| crystal | space group | system | functional | remark | electron effective mass m* [m_e] |
|---|---|---|---|---|---|
| Zn2Cd4Te5Se | Cm, no. 8 | - | PBEsol | - | 0.06 |
| Al3GaN3P | Pm, no. 6 | - | r2SCAN | - | 0.24 |
| NaY2TaO6 | R3 | - | r2SCAN | - | 5.20 |
| ZnScInS4 | Imma, no. 74 | - | r2SCAN | - | 0.53 |
| Cs3MgH5 | I4/mcm, no. 140 | - | r2SCAN | - | 0.90 |
| RbZnP | P63/mmc | - | rMS-RPBEl | - | 0.14 |
| AgC6F5 | Cmcm, no. 63 | - | r2SCAN+rVV10 | - | 1.70 |
| CdI2 | - | isolated sheet | MS2 | - | 0.49 |
| Zn2PbS3 | P-3m1, no. 164 | - | SCAN | doubtful: the gap is so narrow that the bands may be inverted | 0.21 |
| Sr2SnTe4 | Ama2, no. 40 | - | r2SCAN+rVV10 | - | 0.33 |
| NaAg2AlCl6 | R3 | +2.4% biaxial strain in the (10-10) plane | AM05 | - | 0.35 |
| LiCu3HfSe4 | P-43m, no. 215 | - | r2SCAN | - | 0.61 |